Simulation summary

Cs2Li2HfO4 (space group C2/m, monoclinic), temperature: 300, mass of: Hf, mass: 47.9 by Boltzmann equation in r²SCAN, with Hf's mass set to 47.9 → average lattice thermal conductivity at 300 K (BTE, r2SCAN) with the atomic mass of one element changed 0.91 W/mK, largest principal value of the r2SCAN BTE lattice thermal conductivity tensor at 300 K with the mass of one element artificially altered 1.11 W/mK, κ_lat along the lowest-conductivity axis (T = 300 K, BTE, r²SCAN, mass of one atomic species changed) 0.69 W/mK, lattice thermal conductivity anisotropy κ_max/κ_min at 300 K with one element's mass changed (BTE, r2SCAN) 1.61, orientationally averaged lattice thermal conductivity κl at 300 K with monoisotopic elements and mass substitution on one species (Peierls–Boltzmann equation, r2SCAN) 0.92 W/mK, mean relative phonon linewidth at 300 K (BTE, r2SCAN, one element's mass changed) 6.80 %